DFT results

Within r²SCAN, BiSc4N2S (P-6m2, No. 187) is found to have an electronic DOS at the Fermi energy of 0.53 per eV per atom.
HfNiAl4 (Cmcm) was studied in r²SCAN, where its electronic DOS at the Fermi energy equals 0.29 per eV per atom.
Ca2Ir2Al (C2/c, No. 15) was studied in r²SCAN, where its electronic DOS at the Fermi energy equals 0.48 per eV per atom.
La4GaSnO (Cmcm, No. 63) was studied in r²SCAN, where its electronic DOS at the Fermi energy equals 0.72 per eV per atom.